Calculated properties

We ran r²SCAN on a ZnGa<sub>2</sub>SiAs<sub>4</sub>(101) slab (I-42m, No. 121) (terminated by half a plane of Zn over As) and found that its calculated surface gap is 0.95 eV.